Calculations on TaOsGe in Pnma with DFT-PBE yield a volume of the conventional unit cell (Z = 4) of 189.5 Å³ and a volume per atom of 15.79 Å³.

With r2SCAN+rVV10, we obtain for Cs2Ni2I3Br3 in No. 194 a volume of the conventional unit cell of 659.4 Å³ and a number of formula units Z of 2.

Calculations on Li2CdSi in No. 216 with DFT-PBEsol yield a volume of the conventional unit cell of 250.0 Å³ and a number of formula units Z of 4.

With EAM (force field), we obtain for Ti2CuAl2 in I4mm (remark: doubtful: it relaxed to a cell whose proportions differ from the given one's by over 8%) a volume of the conventional unit cell (Z = 2) of 162.9 Å³ and a volume per atom of 16.29 Å³.

With PET-OMat-S (machine-learned potential), we obtain for IrRuCo2Ni4Al8 in No. 42 a volume of the conventional unit cell of 793.8 Å³ and a number of atoms in the cell of 64.

With r2SCAN+rVV10, we obtain for Ag3SbTe3 in R3c a volume of the conventional unit cell (hexagonal axes, 42 atoms) of 1195 Å³.

With DFT-PBE, we obtain for Cu3Sn in Pmmn a volume of the conventional unit cell (Z = 2) of 117.1 Å³ and a volume per atom of 14.63 Å³.

Calculations on Ni5Cu2Au2 in Immm with DFT-PBEsol yield a volume of the conventional unit cell of 217.7 Å³ and a number of atoms in the cell of 18.

Calculations on NbRh in Pmma with PET-MAD-S 1.6 (machine-learned potential) yield a volume of the conventional unit cell (4 atoms) of 63.03 Å³ and a volume per atom of 15.76 Å³.

With DFT-r2SCAN, we obtain for BaMgPtGe2 in No. 119 a volume of the conventional unit cell (Z = 2) of 221.7 Å³.

With DFT-PBEsol, we obtain for SnHgZn2Te2Se2 in P1 a volume of the conventional unit cell of 226.2 Å³ and a number of formula units Z of 1.

Calculations on Sr3InAs3 in Cm with DFT-r2SCAN yield a volume of the conventional unit cell of 839.7 Å³, a number of formula units Z of 4 and a volume per atom of 29.99 Å³.

With DFT-r2SCAN, we obtain for PbGe2S3 in No. 164 a volume of the conventional unit cell of 130.7 Å³, a number of formula units Z of 1 and a volume per atom of 21.78 Å³.

Calculations on Au5In in No. 123 with DFT-PBEsol yield a volume of the conventional unit cell of 107.2 Å³ and a number of atoms in the cell of 6.

Calculations on GeIn2S4 in No. 119 with DFT-PBEsol yield a volume of the conventional unit cell of 294.4 Å³ and a number of atoms in the cell of 14.

With DFT-r2SCAN, we obtain for Ga3As2Sb in No. 8 a volume of the conventional unit cell (24 atoms) of 593.0 Å³.